Computed values

tetragonal ZrNbSb (#139) by r2SCAN => shear modulus 43 GPa, elastic modulus 116 GPa
Ga1.75Y0.25Se3 (Cc), random alloy by HSE06 (remark: The cell didn't keep the structure that is given, since its atoms moved up to 1.1 Å from their sites, so its values are those of a distorted form) => computed SOC-corrected band gap 2.05 eV